First-principles data

[r²SCAN] Y2Ir4InSn3 [P-4m2]: electrons per atom (filled shells, In 5p) = 2.1, band centre from the Fermi level (filled shells, In 5p) = -3.84 eV, electrons per atom (filled shells, Sn 5s) = 1.3, band centre from the Fermi level (filled shells, Sn 5s) = -8.36 eV, electrons per atom (filled shells, Sn 5p) = 2.8, band centre from the Fermi level (filled shells, Sn 5p) = -3.76 eV
[r2SCAN+rVV10] ordered Sr0.75Ca0.25Po [Cmmm]: formation energy = -1.7 eV/atom
[r2SCAN with HSE06 band edges] Pt3Mg2O8 [C2/m], point defect V(Pt), site 2a at 0 0 0 (remark: further charges may be stable): transition level above valence band (-2/-3) = 2.34 eV, transition level below conduction band (-2/-3) = 0.70 eV
[r²SCAN] Ag3O4 [P21/c] (remark: metallic, and in good metals electrons carry most of the heat): bulk over shear modulus = 2.71, longitudinal sound speed = 4.13 km/s, transverse sound speed = 2.05 km/s, mean sound speed = 2.30 km/s, Debye temperature = 291 K, minimum lattice thermal conductivity = 0.83 W/(m K)
[rVV10] C8H6Cl4 [P-1], on the lattice of C8H6Br4 (remark: doubtful): electron effective mass = 3.10 m_e
[AM05] AuNi2 [Fd-3m]: theoretical band gap = 0.0 eV
[r²SCAN] BiNb2Ti6 [P21/m]: electrons per atom (filled shells, Bi 6p) = 3.7, band centre from the Fermi level (filled shells, Bi 6p) = -3.89 eV
[PBEsol] ordered Ba0.5Ca0.5N2 [C2], -1% biaxial strain in the (001) plane: lowest optical phonon at the zone centre (negative if imaginary) = 124.0 cm⁻¹